First-principles data

Compound & Space group & Functional & Result \\
\hline
BaZrP2 (barium zirconium phosphide) & R-3m & GGA-PBEsol & volume of the conventional unit cell (hexagonal axes) 286.2 Å³; number of atoms in the cell 12; volume per atom 23.85 Å³ \\
InAl4P5 (indium aluminum phosphide) & Imm2 & GGA-PBEsol & volume of the conventional unit cell 426.6 Å³; number of formula units Z 2; volume per atom 21.33 Å³ \\
Hf5Sn3H8 (hafnium tin hydride) & P4/mmm & r²SCAN & volume of the conventional unit cell (Z = 2) 413.1 Å³; volume per atom 12.91 Å³ \\
KLa2RuO6 (potassium lanthanum ruthenium oxide) & P21/c & r²SCAN & volume of the conventional unit cell 296.6 Å³; number of atoms in the cell 20 \\
caesium triborate & P212121 & BLYP & volume of the conventional unit cell (Z = 4) 544.0 Å³ \\
TiSn5N8 (titanium tin nitride) & F-43m & PET-OMAD-S (machine-learned potential) & volume of the conventional unit cell 716.8 Å³; number of formula units Z 4 \\
LaPd2Si & R-3m & GGA-PBEsol & volume of the conventional unit cell (hexagonal axes) 235.0 Å³; number of atoms in the cell 12; volume per atom 19.58 Å³ \\
Ca6VO8 (calcium vanadium oxide) & I4/mmm & r²SCAN+U & volume of the conventional unit cell (Z = 2) 414.6 Å³ \\
BiSb3SeTe5 & Cm & PET-OMAD-S (machine-learned potential) & volume of the conventional unit cell (20 atoms) 619.1 Å³ \\
Al3PAs2 & P63mc & HSE06 & volume of the conventional unit cell 265.2 Å³; number of atoms in the cell 12 \\
Sn2STe & Cm & PET-MAD-S 1.6 (machine-learned potential) & volume of the conventional unit cell 234.9 Å³; number of formula units Z 2 \\
SrLaCu2In12 intermetallic & I4/mmm & GGA-PBEsol & volume of the conventional unit cell (32 atoms) 782.4 Å³ \\
BaCo4P12 & Im-3 & GGA-PBE & volume of the conventional unit cell 488.2 Å³; number of atoms in the cell 34 \\
Sr2Pd3AlSn4 intermetallic & P-4m2 & r²SCAN & volume of the conventional unit cell (10 atoms) 234.6 Å³ \\
Gd5Sc3O12 (gadolinium scandium oxide) & P21/c & r²SCAN & volume of the conventional unit cell (Z = 2) 524.0 Å³ \\
Bi2FeO6 & P321 & r²SCAN+U & volume of the conventional unit cell 348.8 Å³; number of formula units Z 3 \\